DFT results

According to r2SCAN, the ordered inverse spinel MgGa$_{2}$O$_{4}$ (1 0 0) surface (space group P4$_{1}$22) (outermost layer a half layer of Ga$_{2}$O$_{4}$, subsurface MgGa$_{3}$O$_{4}$, from the bulk band edges) has a surface electron affinity χ of 4.28 eV.
At the HSE06 level, the CsOH·3H$_{2}$O (1 0 $\bar{1}$) surface (space group P2$_{1}$/c) (outermost layer H, subsurface CsH, from the bulk band edges) shows a surface electron affinity χ of 0.29 eV.
According to r2SCAN+rVV10, the (100) surface of BaSrMnSe3 (space group Pnma) (ending in Sr over Se, Ba, Se, Mn and Se, from the bulk band edges) has a surface electron affinity χ of 1.10 eV.
At the HSE06 level, the Tl$_{3}$AsO$_{4}$ (10$\bar{1}$0) surface (space group P6$_{3}$) (outermost layer Tl, subsurface O and Tl, from the bulk band edges) shows a surface electron affinity χ of 2.43 eV.
According to HSE06, the (1 0 $\bar{1}$) surface of Na(H$_{3}$PO$_{4}$)(HSO$_{4}$) (space group P2$_{1}$) (outermost layer NaHO, subsurface O, from the bulk band edges) has a surface electron affinity χ of 0.84 eV.
At the HISS level, the ScPdP (0 1 0) surface (space group Pnma) (d$_{slab}$ = 7.6 Å) shows a surface electron affinity χ of 3.59 eV.
At the HSE06 level, the (1 0 0) surface of cavoite (CaV$_{3}$O$_{7}$) (outermost layer Ca, subsurface 2 O, O and 2 V, from the bulk band edges) shows a surface electron affinity χ of 0.39 eV.
According to r2SCAN, the alpha-Ga$_{4}$GeO$_{8}$ (2 0 $\bar{1}$) surface (outermost layer O, subsurface Ga, from the bulk band edges) has a surface electron affinity χ of 6.11 eV.
According to r2SCAN+rVV10, the Cd$_{4}$Te$_{3}$Se (1 1 0) surface (space group P$\bar{4}$3m) (outermost layer Cd$_{2}$TeSe, subsurface Cd, from the bulk band edges) has a surface electron affinity χ of 4.55 eV.
At the HSE06 level, the (010) surface of Hg2(H4TeO6)(H6TeO6)·2H2O (space group P-1) (ending in H (out of HO) over O (out of HO), H (out of HO), H, O (out of HO) and O, from the bulk band edges) shows a surface electron affinity χ of 1.69 eV.
In experiments on SrTiO3 (Pm-3m), the surface electron affinity is 3.9 eV. According to HSE06, the tetragonal SrTiO$_{3}$ (1 0 1) surface (outermost layer a half layer of SrO$_{3}$, subsurface Ti, SrO$_{3}$ and Ti, from the bulk band edges) has a surface electron affinity χ of 3.52 eV.
At the LDA level, the (100) surface of BaIn2Te4 (space group I422) (8.5 Å film) shows a surface electron affinity χ of 4.26 eV.
At the LDA level, the (11-20) surface of Sc2GeTe (space group P63/mmc) (4.0 Å film) shows a surface electron affinity χ of 4.73 eV.
According to r2SCAN+rVV10, the C$_{22}$H$_{18}$CuN$_{10}$O$_{14}$S$_{4}$ (1 $\bar{1}$ 0) surface (space group P$\bar{1}$) (outermost layer O, subsurface a half layer of O$_{2}$N$_{2}$H$_{2}$, H, C$_{2}$O and N, from the bulk band edges) has a surface electron affinity χ of 4.68 eV.
According to HSE06, the (1 0 $\bar{1}$) surface of piemontite (Ca$_{2}$MnAl$_{2}$Si$_{3}$O$_{12}$(OH)) (outermost layer a half layer of Al, subsurface O, from the bulk band edges) has a surface electron affinity χ of 3.62 eV.
According to HSE06, the Ag$_{3}$NSeO$_{3}$ (0001) surface (space group R3c) (outermost layer a half layer of Ag, subsurface Se, from the bulk band edges) has a surface electron affinity χ of 4.35 eV.
According to r2SCAN+rVV10, the (110) surface of Ca3AsBr3 (space group Pm-3m) (ending in half a plane of Ca2Br2 over CaAsBr, from the bulk band edges) has a surface electron affinity χ of 1.56 eV.
At the HSE06 level, the C$_{24}$H$_{22}$Na$_{2}$O$_{12}$P$_{4}$ (0 1 0) surface (space group P$\bar{1}$) (outermost layer O (out of CO), subsurface H, from the bulk band edges) shows a surface electron affinity χ of 3.42 eV.
At the LDA level, a free-standing 2D crystal of BSe (space group R$\bar{3}$m) (4-layer slab) shows a surface electron affinity χ of 3.26 eV.
At the HSEsol level, a free-standing 2D crystal of GaB$_{3}$N$_{2}$P$_{2}$ (remark: doubtful) shows an electron affinity χ of 3.29 eV.
At the HSE06 level, the Ag$_{2}$ZnIn$_{2}$S$_{5}$ (0 1 0) surface (space group Cm) (outermost layer Ag$_{2}$ZnIn$_{2}$S$_{5}$, subsurface Ag$_{2}$ZnIn$_{2}$S$_{5}$, from the bulk band edges) shows a surface electron affinity χ of 4.76 eV.
According to HSE06, the Tl$_{2}$Te$_{3}$ (0 0 1) surface (space group C2/c) (outermost layer a half layer of Te, subsurface Te and Tl, from the bulk band edges) has a surface electron affinity χ of 3.94 eV.
According to r2SCAN+rVV10, the AgSeS$_{2}$O$_{8}$ (1 0 $\bar{1}$) surface (space group C2/m) (outermost layer O, subsurface 2 O, from the bulk band edges) has a surface electron affinity χ of 6.56 eV.
According to HSE06, the ScMnAsO (1 0 0) surface (space group P4/nmm) (outermost layer ScMnAsO, subsurface ScMnAsO, from the bulk band edges) has a surface electron affinity χ of 3.17 eV.
According to HSE06, the orthorhombic GdScO$_{3}$ (0 0 1) surface (outermost layer 2 O, subsurface O, from the bulk band edges) has a surface electron affinity χ of 0.46 eV.
According to r2SCAN, the half-Heusler ErPtSb (1 0 0) surface (outermost layer Pt, subsurface ErSb, from the bulk band edges) (remark: 4f levels left out) has a surface electron affinity χ of 3.82 eV.
Experiment gives SiC (6H, P63mc) a surface electron affinity of 3.45 eV. According to r2SCAN, the (01-12) surface of 33R-SiC (space group R3m) (ending in C over Si, C, Si (out of SiC) and C, from the bulk band edges) has a surface electron affinity χ of 3.88 eV.
According to r2SCAN+rVV10, the (100) surface of Ag2GaBS4 (space group I-4) (8.2 Å film) has a surface electron affinity χ of 3.99 eV.
At the r2SCAN level, the BaZnF$_{4}$ (0 1 0) surface (space group Cmc2$_{1}$) (outermost layer F, subsurface F and Ba, from the bulk band edges) shows a surface electron affinity χ of 2.20 eV.
According to N12-SX, the CsHSe (1 1 0) surface (space group P2$_{1}$/m) (d$_{slab}$ = 10.8 Å) has a surface electron affinity χ of 1.17 eV.
According to HSE06, the TaVO$_{4}$ (0 0 1) surface (space group C2/m) (outermost layer 2 O, subsurface VO, from the bulk band edges) has a surface electron affinity χ of 2.97 eV.
At the LDA level, the Cu$_{2}$SnS$_{3}$ (1 0 0) surface (space group Cmc2$_{1}$) (d$_{slab}$ = 11.4 Å) shows a surface electron affinity χ of 4.89 eV.